Crystal  Symmetry  Theory  Result
cubic perovskite caesium tin chloride  -  r2SCAN meta-GGA  unit cell volume 173.0 Å³; number of atoms in the cell 5
Ca2Cu3O4Cl2  I4/mmm  r2SCAN+U  volume of the conventional unit cell (Z = 2) 348.5 Å³; volume per atom 15.84 Å³
SrScCl₅  P2₁/c  r2SCAN meta-GGA  unit cell volume (Z = 4) 785.7 Å³; volume per atom 28.06 Å³
Y₂Mg₃Ag₅  Amm2  optB88-vdW  cell volume V 441.7 Å³; number of formula units Z 2; volume per atom 22.08 Å³
W4Co8NiPt3  I4/mmm  MACE-MPA-0 (machine-learned potential)  conventional cell volume 408.0 Å³; number of atoms in the cell 32; volume per atom 12.75 Å³
NaInGa₂S₄  I4/m  PET-OMat-S (machine-learned potential)  volume of the conventional unit cell 394.0 Å³; number of atoms in the cell 16
BiIrF₈  P2₁/m  r2SCAN+rVV10  volume of the unit cell (20 atoms) 286.2 Å³; volume per atom 14.31 Å³
rubidium hexaiodoplatinate(IV)  Fm3̄m  LAK  unit cell volume (36 atoms) 1491 Å³
Al₅InAs₆  Cm  PET-OMAD-S (machine-learned potential)  volume of the conventional unit cell (Z = 2) 568.4 Å³
MoTcO₄Cl₂  P2₁/m  r2SCAN+rVV10  volume of the conventional unit cell (16 atoms) 335.0 Å³; volume per atom 20.94 Å³
Ti₃Ru₄Sb  R3̄m  SevenNet-0 (machine-learned potential)  unit cell volume (hexagonal axes, Z = 3) 363.2 Å³
Ba₆Pb₂NF  Fm3̄m  r2SCAN+rVV10  unit cell volume (40 atoms) 1342 Å³; volume per atom 33.54 Å³